According to PBEsol, BiCu3Mg2 in No. 166 has a unit cell volume (hexagonal axes, Z = 3) of 318.4 Å³ and a volume per atom of 17.69 Å³.